Simulation summary

Formula; Symmetry; Method; Result
FeCo6Al5; Cmmm; r²SCAN; maximum spin moment within an atomic sphere 3.03 μ_B
Li2Ba2PuO6; R-3m; r²SCAN+U; maximum spin moment within an atomic sphere 2.10 μ_B
MnGaF5·2H2O; Imma; r²SCAN+U; "maximum spin moment within an atomic sphere 4.29 μ_B; average spin splitting in the highest 1 eV of occupied states 0.009 eV; splitting between spin-up and spin-down bands averaged over the bottom 1 eV of empty states 0.009 eV; energy difference E_non-AM − E_AM between the most stable non-altermagnetic and altermagnetic orders 0.2 meV per magnetic atom"
Cr4Si2O7Br2; Pc; r²SCAN+U; "maximum spin moment within an atomic sphere 3.11 μ_B; average spin splitting in the highest 1 eV of occupied states 0.004 eV; splitting between spin-up and spin-down bands averaged over the bottom 1 eV of empty states 0.002 eV"
CaMnInCl5; C2/c; r²SCAN+U+rVV10; maximum spin moment within an atomic sphere 4.35 μ_B
FrTlNiF6; Imma; r²SCAN+U; "maximum spin moment within an atomic sphere 1.73 μ_B; average spin splitting in the highest 1 eV of occupied states 0.017 eV; splitting between spin-up and spin-down bands averaged over the bottom 1 eV of empty states 0.027 eV; energy difference E_non-AM − E_AM between the most stable non-altermagnetic and altermagnetic orders 0.8 meV per magnetic atom"
ScTiZn2; P4/mmm; r²SCAN; maximum spin moment within an atomic sphere 0.75 μ_B
Ca2MnGe2; C2/m; r²SCAN; maximum spin moment within an atomic sphere 3.86 μ_B